Crystal	Space group	Theory	Remark	net magnetization [μ_B/atom]
FeRuGa	Cm	r2SCAN	not the ground state	0.94